cubic Ba2TlNbO6 (Fm-3m)
functional: r²SCAN
electron effective mass: 0.33 electron masses

monoclinic FeC6N6H4 (P2_1/c)
functional: r2SCAN+rVV10
electron effective mass: 6.70 electron masses

monoclinic KTlZrTe3 (P2_1/m)
functional: r2SCAN+rVV10
electron effective mass: 0.81 electron masses

monoclinic CeTiO4 (P2/c)
functional: r²SCAN
electron effective mass: 11.00 electron masses